Crystal, Space group, Case, Functional, Result, measured
monoclinic C8H12Cu2O8P2(011) surface, P21/c, "top layer H (out of HO), then H (out of CH2O3), O, half a layer of H, 3 H, Cu, H, CHO3 (out of CH2O3), O (out of HO) and CuC, from the bulk band edges", r2SCAN+rVV10, surface ionization energy 5.47 eV, -
monoclinic Rb2NaMnO4(010) surface, P21/m, "top layer O, then Rb2NaMnO2, from the bulk band edges", r2SCAN+U, surface ionization energy 4.81 eV, -
BaSr3Ti4O12, P4/mmm, "(001) surface, ending in TiO2 over SrO, TiO2, SrO, TiO2 and SrO, from the bulk band edges", HSE06 hybrid DFT, surface ionization energy 7.15 eV, -
BaNb2O6, Pbam, "(120) surface, ending in half a plane of BaO2 over O, from the bulk band edges", HSE06 hybrid DFT, surface ionization energy 6.71 eV, -
LuYO3, C2, "(11-1) surface, ending in O over LuO, O and 2 Y, from the bulk band edges", HSE06 hybrid DFT, surface ionization energy 5.83 eV, -
monoclinic ZnGaGeN3(010) surface, Cc, -, r2SCAN meta-GGA, surface ionization energy 5.89 eV, -
orthorhombic FrNa2P(100) surface, Pmmn, 5.0-Å-thick slab, r2SCAN+D4, surface ionization energy 2.26 eV, -
tetragonal Ba3ZnON2(110) surface, P4/mmm, "top layer Ba3ZnON2, then Ba3ZnON2, from the bulk band edges", r2SCAN meta-GGA, surface ionization energy 2.68 eV, -
orthorhombic MnFeO(BO3), Pnma, "(110) surface, top layer half a layer of O, then B, from the bulk band edges", r2SCAN+U, surface ionization energy 4.75 eV, -
CuHg2GaS4, I-4, "(102) surface, ending in S over CuHg2GaS2, from the bulk band edges", r2SCAN meta-GGA, surface ionization energy 5.41 eV, -
V4SiSe4S4, F-43m, "(100) surface, ending in 2 Se over 2 S, from the bulk band edges", HSE06 hybrid DFT, surface ionization energy 5.92 eV, -
KNa2Sb, -, "(110) film, about 8 Å thick", HSE06 hybrid DFT, ionization energy 3.52 eV, -
orthorhombic KInS(001) surface, Cmcm, 9.0-Å-thick slab, HISS, surface ionization energy 4.15 eV, -
triclinic LuV2O6(001) surface, P-1, "top layer O, then O and V, from the bulk band edges", r2SCAN+U, surface ionization energy 5.79 eV, -
trigonal Ba3Y2WO9(01-11) surface, P-3m1, "top layer O, then Ba, from the bulk band edges", r2SCAN meta-GGA, surface ionization energy 4.35 eV, -
Ge2Si, P21, "(100) surface, 11.7 Å film, hydrogen-capped", DFT (PBEsol), surface ionization energy 4.91 eV, -
CuInS2, Pnma, "(100) surface, 12.8 Å film", BLYP, surface ionization energy 5.37 eV, CuInS2 (I-42d): surface ionisation energy 5.05 eV
Mn(SO4)2, C2/m, "(110) surface, ending in O over O and S, from the bulk band edges", HSE06 hybrid DFT, surface ionization energy 10.06 eV, -
monoclinic Sr2GeI2(001) surface, P21/m, -, r2SCAN+rVV10, surface ionization energy 3.57 eV, -
ordered Hf0.5Zr0.5O2(101) surface, I41md, "top layer 2 O, then 2 O and HfZr3, from the bulk band edges", HSE06 hybrid DFT, surface ionization energy 8.19 eV, -
tetragonal Mg4As2O(001) surface, I4/mmm, -, r2SCAN+rVV10, surface ionization energy 4.35 eV, -
trigonal Ca9Sn3O2(10-10) surface, P-3m1, "top layer half a layer of Ca, then CaSnO, 2 Ca and CaSn, from the bulk band edges", HSE06 hybrid DFT, surface ionization energy 2.39 eV, -
double perovskite Sr2CdWO6(010) surface, P21/c, -, r2SCAN meta-GGA, surface ionization energy 6.15 eV, -
tetragonal Ag2InGaS4(101) surface, I-4, "top layer Ag, then S, from the bulk band edges", r2SCAN meta-GGA, surface ionization energy 5.85 eV, -
CaMnCl6, -, sheet, WC, ionization energy 7.64 eV, -
tetragonal C12H16AgBF4N4O2(111) surface, P-4, "top layer N (out of CN), then 2 H (out of CH2N), half a layer of C, HF, H, C3H3, half a layer of H and CH, from the bulk band edges", r2SCAN+rVV10, surface ionization energy 6.99 eV, -
rhombohedral K2Sn2O3, R-3m, "(01-15) surface, ending in half a plane of KO over Sn, from the bulk band edges", r2SCAN meta-GGA, surface ionization energy 3.33 eV, -
orthorhombic Be2PoTe(010) surface, Pna21, -, r2SCAN+rVV10, surface ionization energy 5.15 eV, -
rhombohedral Ga2Al2NP3(11-20) surface, R3m, 3.7-Å-thick slab, mBEEF, surface ionization energy 6.24 eV, -
TeSe2, -, nanosheet, PBEsol+D3, ionization energy 5.75 eV, -
CaY2O4, Fd-3m, "(111) surface, ending in half a plane of Y over Ca, from the bulk band edges", r2SCAN meta-GGA, surface ionization energy 3.46 eV, -
cubic ordered InAs0.25P0.75(100) surface, P-43m, "top layer half a layer of P, then 2 In, from the bulk band edges", r2SCAN+rVV10, surface ionization energy 5.39 eV, -